Compound  Space group  Theory  Result
AuAsTe  Pca21  r2SCAN+rVV10  unit cell volume (12 atoms) 311.5 Å³
ordered Ga0.8Al0.2As  I-4  DFT (r2SCAN)  volume of the unit cell (20 atoms) 455.6 Å³; volume per atom 22.78 Å³
breithauptite (NiSb)  P63/mmc  DFT-LDA  unit cell volume 65.81 Å³; number of atoms in the cell 4; volume per atom 16.45 Å³
VO2  I41/amd  DFT (r2SCAN)  cell volume V 129.8 Å³; number of formula units Z 4
ordered In0.75Ga0.25P  P-43m  DFT (PBE)  conventional cell volume (8 atoms) 202.6 Å³
defect chalcopyrite Ga2HgSe4  I-4  DFT (PBEsol)  unit cell volume 354.2 Å³; number of formula units Z 2; volume per atom 25.30 Å³
ilmenite-type LiNbO3  R-3  PET-OMat-S (machine-learned potential)  volume of the conventional unit cell (hexagonal axes, 30 atoms) 348.5 Å³
TiWSi3C5  P3m1  DFT (PBEsol)  volume of the unit cell (10 atoms) 113.2 Å³
AlGaSeS  P3m1  rev-vdW-DF2  volume of the unit cell 93.41 Å³; number of atoms in the cell 4; volume per atom 23.35 Å³
GaNi4La2Si3  P-4m2  DFT (r2SCAN)  conventional cell volume 163.6 Å³; number of atoms in the cell 10; volume per atom 16.36 Å³
RbTlS  P3m1  SCAN+rVV10  unit cell volume 99.63 Å³; number of atoms in the cell 3; volume per atom 33.21 Å³
LuSbO4  P2/c  DFT (PBEsol)  unit cell volume 147.8 Å³; number of atoms in the cell 12
Mg3SSeTe  P3m1  DFT (PBE)  volume of the unit cell (Z = 2) 333.7 Å³
Hg2Cd4Se5Te  Cm  PET-MAD-S 1.6 (machine-learned potential)  unit-cell volume 722.8 Å³; number of atoms in the cell 24
BiLa6O12  R-3  DFT (r2SCAN)  volume of the unit cell (hexagonal axes) 943.9 Å³; number of formula units Z 3
IrSr2O3  Immm  DFT (PBEsol)  cell volume V (12 atoms) 177.6 Å³
La2Se3  P21/m  DFT (PBEsol)  unit cell volume (10 atoms) 292.9 Å³
LuGaO3  R3c  DFT (r2SCAN)  unit cell volume (hexagonal axes) 334.7 Å³; number of formula units Z 6
Zr2LaNaO6  P4/mmm  DFT (PBE)  volume of the conventional unit cell 141.5 Å³; number of formula units Z 1
PtAgO3  Cmcm  r2SCANh  cell volume V (20 atoms) 234.0 Å³
HgSbNI2  Amm2  rev-vdW-DF2  conventional cell volume 332.8 Å³; number of formula units Z 2
Mg5Y  Cmmm  MEAM (force field)  unit-cell volume 289.3 Å³; number of atoms in the cell 12
cattierite (CoS2)  -  r2SCAN+rVV10  unit-cell volume (12 atoms) 166.8 Å³
BiSnAu  P3m1  DFT-LDA  unit cell volume (Z = 1) 76.34 Å³
Sn2InCu6Rh3  C2/m  hybrid DFT (HSE06)  cell volume V 345.4 Å³; number of formula units Z 2
PdCaP  Amm2  DFT (r2SCAN)  volume of the conventional unit cell (6 atoms) 119.2 Å³; volume per atom 19.87 Å³
ordered GaSb0.75As0.25  I-42m  r2SCAN+rVV10  unit cell volume 429.6 Å³; number of atoms in the cell 16; volume per atom 26.85 Å³
AuNi2Zr5  P-4m2  DFT (r2SCAN)  volume of the conventional unit cell 148.7 Å³; number of formula units Z 1; volume per atom 18.59 Å³
TiPtNi2Si4  Pm  DFT (PBEsol)  unit-cell volume (Z = 1) 111.2 Å³
K2Sn2S5  C2/c  DFT (r2SCAN)  unit cell volume 966.6 Å³; number of formula units Z 4
BiSb  R3m  rVV10  unit cell volume (hexagonal axes, Z = 3) 213.0 Å³
Co3Fe  P-6m2  CHGNet 0.3.0 (machine-learned potential)  volume of the conventional unit cell (Z = 1) 43.50 Å³